| Formula | Space group | Functional | Result |
|---|---|---|---|
| BeIBr | Ima2 | PET-OMAD-S+D3(BJ) (machine-learned potential) | unit cell volume 331.8 Å³; number of atoms in the cell 12 |
| InGaAlAs3 | C2221 | DFT-PBEsol | unit cell volume 585.5 Å³; number of formula units Z 4 |
| Ta3NbTi2C6 | P3m1 | DFT-HSE06 | unit cell volume (12 atoms) 128.2 Å³ |
| half-Heusler HfIrSb | #216 | DFT-r2SCAN | unit cell volume (12 atoms) 250.0 Å³ |